Calculated properties

We ran r2SCAN+rVV10 on Pb$_{2}$AgCl$_{6}$ in P4$_{2}$/mnm and found that its bulk resistivity times mean free path along the axis where the product is largest is 349 ×10⁻¹⁶ Ω m².